Simulation summary

LDA gives H in W with 10 ppm Ti at 295 °C an E_bind (trap) of 0.299 eV, a log10(D_app [m²/s]) of -8.398, a log₁₀ of the apparent Sieverts' constant K_S in mol/(m³·√Pa) of -6.41 and a log₁₀ Φ (Φ in mol·m⁻¹·s⁻¹·Pa^−0.5) of -14.81.